Computed values

- β-Ga1.75In0.25O3/β-AlGaO3 grown on β-Al0.25Ga1.75O3(001): a dielectric-dependent hybrid + spin-orbit coupling (remark: this method failed a lab check: barrier for holes) band offset VBM(β-Ga1.75In0.25O3) − VBM(β-AlGaO3) 0.0900 eV
- MnFe2Ga3 (Cmmm, orthorhombic): DFT (r2SCAN) 4p-projected electron count per Ga site in the occupied bands 2.5, Ga 4p-band center vs. E_F (occupied states) -4.23 eV